## SnBeF4 (P2_1/m)
r2SCAN+rVV10 results
nearest-neighbour bond length d(Be–F): 1.54 angstrom
nearest-neighbour bond length d(Sn–F): 2.13 angstrom

## RhFeF6 (R-3)
r2SCAN+U results
volume per atom: 12.1 Å3/atom

## SnPbAl2Rb2 (P4mm)
HSE06 results
remark: doubtful
average DOS within approximately ±0.2 eV of the Fermi level: 0.103 states/eV per atom

## Ga2Sr2SiO7 (P2_1)
r2SCAN results
compression modulus: 99 GPa